{"formula": "Li4MnFe3O8", "sg": "C2/m", "xc": "r2SCAN+U", "largest local spin moment inside an integration sphere [Bohr magnetons]": 3.98}